Computed values

Calculations on nickel trifluoride (NiF$_{3}$) (C2/m, monoclinic) with r2SCAN+U+rVV10 yield a layer spacing in the crystal of 4.36 Å and a shortest contact between layers of 2.80 Å.

Calculations on Nb$_{3}$SeBr$_{3}$Cl$_{4}$ (P3m1, trigonal) with r2SCAN+rVV10 yield a layer spacing in the crystal of 6.28 Å and a shortest contact between layers of 3.48 Å.

Calculations on NbCoTe$_{2}$ (P3m1, trigonal) with r2SCAN+rVV10 yield a layer spacing in the crystal of 6.89 Å and a shortest contact between layers of 3.95 Å.